AmMn2LaO6 in Pmc2_1 | r2SCAN+U | magnetic moment at the Mn site 3.35 μ_B | magnetic moment at the Am site -5.42 μ_B
WSe6ICl6 in P-1 | r2SCAN+U+rVV10 | magnetic moment at the W site 0.64 μ_B
Ti3Sb in Pm-3n | r²SCAN | magnetic moment at the Ti site 0.59 μ_B | magnetic moment at the Sb site -0.05 μ_B
Cu2Ni5Co2 in C2/m | r²SCAN | magnetic moment at the Co site 2.02 μ_B
Ti2NpRb3O8 in P-3m1 | r²SCAN | magnetic moment at the Np site 1.81 μ_B
Ca4Sr2Ba in P3m1 | r²SCAN | magnetic moment at the Ba site -0.07 μ_B
PuMnMg2O6 in R3 | r2SCAN+U | magnetic moment at the Mn site 2.79 μ_B | magnetic moment at the Pu site 3.50 μ_B
RbScTiBr6 in C2/c | r2SCAN+U+rVV10 | magnetic moment at the Ti site 1.62 μ_B
NpAcPO2 in Cmcm | r²SCAN | magnetic moment at the Np site 2.41 μ_B | magnetic moment at the P site -0.08 μ_B | magnetic moment at the O site -0.06 μ_B
C6H10Cl2CuN14 in P2_1/c | r2SCAN+rVV10 | magnetic moment at the Cu site 0.62 μ_B | magnetic moment at the Cl site 0.10 μ_B
Ni2CoTi in P4/mmm | r²SCAN | magnetic moment at the Ti site -0.33 μ_B | magnetic moment at the Co site 0.95 μ_B | magnetic moment at the Ni site 0.25 μ_B
ScNbCo2 in P4/mmm | r²SCAN | magnetic moment at the Sc site -0.25 μ_B | magnetic moment at the Nb site -0.03 μ_B | magnetic moment at the Co site 1.45 μ_B
IrHg2F6 in P4_2/mnm | r2SCAN+rVV10 | magnetic moment at the Ir site 0.50 μ_B
TiUNa2Te4 in P2/m | r2SCAN+rVV10 | magnetic moment at the U site 2.47 μ_B | magnetic moment at the Ti site 1.31 μ_B
UCe2O6 in P-3m1 | r2SCAN+U | magnetic moment at the Ce site 0.50 μ_B | magnetic moment at the U site 0.89 μ_B
Ni2FeRhO6 in R3 | r2SCAN+U | magnetic moment at the Fe site 3.86 μ_B | magnetic moment at the Rh site -0.52 μ_B